Simulation summary

- BaTe3 (P-42_1m, no. 113), I dopant on a Te site, crystallographic site 4e at (0.2, 0.7, 0.5), synthesis conditions most favoring the defect: r2SCAN+rVV10 with HSE06 band edges (remark: further charges may be stable) defect formation energy at the valence band maximum (q = +1) -0.01 eV, defect formation energy at the valence band maximum (q = 0) 1.04 eV
- SrAl2O4 (P2_1, no. 4), Si dopant on an Al site, Wyckoff site 2a, (x, y, z) = (0.22, 0.32, 0.71), atomic chemical potentials minimizing the defect formation energy: r2SCAN with HSE06 band edges (remark: further charges may be stable) defect formation energy at the valence band maximum (q = +1) -3.83 eV, defect formation energy at the valence band maximum (q = -1) 7.88 eV
- Y3Au3Sb4 (I-43d, no. 220), O dopant on a Sb site, at the defect's most favorable μ limit: r2SCAN with HSE06 band edges (remark: further charges may be stable) defect formation energy at the valence band maximum (q = +1) 3.25 eV, defect formation energy at the valence band maximum (q = 0) 3.81 eV, defect formation energy at the valence band maximum (q = -1) 4.26 eV, defect formation energy at the valence band maximum (q = -2) 5.02 eV, defect formation energy at the valence band maximum (q = -3) 5.92 eV
- kesterite AgCuZnSnSe4, Pr dopant on an Ag site, at the defect's most favorable μ limit: r2SCAN+rVV10 with HSE06 band edges (remark: further charges may be stable) defect formation energy at the valence band maximum (q = +2) 1.71 eV, defect formation energy at the valence band maximum (q = +1) 2.25 eV, defect formation energy at the valence band maximum (q = 0) 2.81 eV
- RbBe2P3O10 (C2/c, no. 15), O-site vacancy, Wyckoff site 8f, x = 0.2, y = 0.12, z = 0.6, optimal growth conditions for forming this defect: r2SCAN with HSE06 band edges (remark: further charges may be stable) defect formation energy at the valence band maximum (q = +2) -3.01 eV, defect formation energy at the valence band maximum (q = +1) -0.56 eV, defect formation energy at the valence band maximum (q = 0) 1.64 eV
- stannite Cu2CdSnSe4 (I-42m), Sn on Cu's site, in the growth that favours it most: r2SCAN with HSE06 band edges (remark: further charges may be stable) defect formation energy at the valence band maximum (q = +3) 0.44 eV, defect formation energy at the valence band maximum (q = +2) 0.61 eV, defect formation energy at the valence band maximum (q = +1) 0.96 eV, defect formation energy at the valence band maximum (q = 0) 1.56 eV
- ZnBeGe2N4 (I-4, no. 82), Al dopant on a Be site, in equilibrium with the host's decomposition products: r2SCAN with HSE06 band edges defect formation energy at the valence band maximum (q = +1) -1.79 eV, defect formation energy at the valence band maximum (q = 0) 2.00 eV
- 1T-SnSe2 (P-3m1), Nb on Sn's site, in the growth that favours it most: r2SCAN+rVV10 with HSE06 band edges defect formation energy at the valence band maximum (q = +1) 0.05 eV, defect formation energy at the valence band maximum (q = 0) 0.75 eV, defect formation energy at the valence band maximum (q = -1) 1.98 eV
- Sc2SeS2 (Immm), interstitial S, in the growth that favours it most: r2SCAN with HSE06 band edges defect formation energy at the valence band maximum (q = 0) 1.05 eV, defect formation energy at the valence band maximum (q = -1) 3.00 eV
- Sr3SbBO3 (P6_3/mmc, no. 194), Te dopant on a Sb site, at the defect's most favorable μ limit: r2SCAN with HSE06 band edges defect formation energy at the valence band maximum (q = +1) -1.53 eV, defect formation energy at the valence band maximum (q = 0) 1.12 eV, defect formation energy at the valence band maximum (q = -1) 4.09 eV
- Y6SeO12 (R-3, no. 148), Zr dopant on an Y site, in equilibrium with the host's decomposition products: r2SCAN with HSE06 band edges (remark: further charges may be stable) defect formation energy at the valence band maximum (q = +1) -1.45 eV
- cubic pyrochlore Ca2Nb2O7, O-site vacancy, Wyckoff site 8a, (x, y, z) = (0.12, 0.12, 0.12), atomic chemical potentials minimizing the defect formation energy: r2SCAN with HSE06 band edges (remark: further charges may be stable; The perfect crystal gains by a distortion that a defect or a carrier set off in another calculation, so it is probably unstable at 0 K, and these numbers are for the undistorted form) defect formation energy at the valence band maximum (q = +2) -3.40 eV